{"formula": "Ti-Ta-Fe compound TiTa2Fe3", "sg": "P4/mmm", "xc": "r2SCAN", "K0 [GPa]": 180}
{"formula": "Mg-Zn-Bi compound Mg14ZnBi", "sg": "Amm2", "xc": "r2SCAN", "K0 [GPa]": 41}
{"formula": "Ag2CdSnTe3Se", "sg": "Cm", "xc": "r2SCAN+rVV10", "K0 [GPa]": 45}
{"formula": "Ca-Ag-Zn compound CaAg10Zn2", "sg": "Fmmm", "xc": "r2SCAN", "K0 [GPa]": 89}
{"formula": "Sr4Nb3MoO12 (strontium niobium molybdenum oxide)", "sg": "Im-3m", "xc": "r2SCAN+U", "K0 [GPa]": 179}
{"formula": "CH7ClCuN2O6", "sg": "Pnma", "xc": "r2SCAN+rVV10", "K0 [GPa]": 22}
{"formula": "La-Ru-Bi compound LaRu4Bi12", "sg": "Im-3", "xc": "r2SCAN+rVV10", "K0 [GPa]": 88}
{"formula": "RuCo4Si5 (ruthenium cobalt silicide)", "sg": "P4/mmm", "xc": "PET-OMat-S (machine-learned potential)", "K0 [GPa]": 210}
{"formula": "TaNiAs (tantalum nickel arsenide)", "sg": "Pnma", "xc": "r2SCAN", "K0 [GPa]": 208}
{"formula": "Sc5AgS8 (scandium silver sulfide)", "sg": "F-43m", "xc": "PBEsol", "K0 [GPa]": 78}
{"formula": "La2CuIn", "sg": "P4/mmm", "xc": "r2SCAN", "K0 [GPa]": 52}
{"formula": "Os-Fe-Al compound Os2FeAl", "sg": "P-3m1", "xc": "r2SCAN", "K0 [GPa]": 259}
{"formula": "Li6Mg2ZnSi3Te12", "sg": "I-4", "xc": "r2SCAN", "K0 [GPa]": 28}
{"formula": "YGe (yttrium germanide)", "sg": "I4_1/amd", "xc": "r2SCAN", "K0 [GPa]": 83}
{"formula": "NaSrZnSiC6", "sg": "R3m", "xc": "r2SCAN", "K0 [GPa]": 91}
{"formula": "Ca3MnN3 (calcium manganese nitride)", "sg": "Cmcm", "xc": "r2SCAN", "K0 [GPa]": 95}